Calculated properties

| Crystal | Symmetry | Method | Result |
|---|---|---|---|
| Cs3AcPu2Se6 | C2/m | r²SCAN+rVV10 | 5f orbital population per Pu atom (occupied states) 5.3; occupied Pu 5f band center relative to the valence band maximum -0.60 eV; 4p orbital population per Se atom (occupied states) 4.8; occupied Se 4p band center relative to the valence band maximum -2.15 eV |
| TiTaW14 | Cmmm | r²SCAN | 3d orbital population per Ti atom (occupied states) 2.9; E_F-referenced center of mass of the occupied Ti 3d partial DOS -1.76 eV; 5d orbital population per Ta atom (occupied states) 4.0; E_F-referenced center of mass of the occupied Ta 5d partial DOS -2.56 eV; 5d orbital population per W atom (occupied states) 4.9; E_F-referenced center of mass of the occupied W 5d partial DOS -2.89 eV |
| Ba2Sr6Ca3 | Immm | r²SCAN | 5p orbital population per Ba atom (occupied states) 6.0; E_F-referenced center of mass of the occupied Ba 5p partial DOS -14.49 eV |
| La2Mg4PdCu | Amm2 | r²SCAN | 5d orbital population per La atom (occupied states) 2.8; E_F-referenced center of mass of the occupied La 5d partial DOS -1.72 eV; 4f orbital population per La atom (occupied states) 0.2; E_F-referenced center of mass of the occupied La 4f partial DOS -1.41 eV; 4d orbital population per Pd atom (occupied states) 9.5; E_F-referenced center of mass of the occupied Pd 4d partial DOS -3.40 eV |